{"formula": "La4SnAsS2", "sg": "P2/m, #10", "xc": "r²SCAN+rVV10", "energy above hull [meV/atom]": 55, "cohesive energy [eV/atom]": 5.59, "states at Fermi level [per eV per atom]": 0.34, "unenhanced Sommerfeld coefficient [mJ/(mol K²)]": 6.48, "density [g/cm³]": 5.84, "formation energy with spin-orbit coupling [eV/atom]": -1.890}
{"formula": "Co3Al", "sg": "P-6m2, #187", "case": "(11-20) surface plane, 6.4 Å film", "xc": "PBEsol+DMFT", "electronic heat capacity coefficient γ [mJ/(mol K²)]": 87.60}